## Sc2CrO6 [C222]
r²SCAN results
density: 2.78 g/cm³
cohesive energy: 5.99 eV/atom

## B1 H1 O4 Te1 [P1]
r2SCAN+rVV10 results
density: 4.56 g/cm³
energy above competing phases: 23 meV/atom
cohesive energy: 4.84 eV/atom